DFT results

- C1 Hf1 N2 Ta2 (space group Immm): PET-OMat-S (machine-learned potential) volume of the unit cell (Z = 2) 135.5 Å³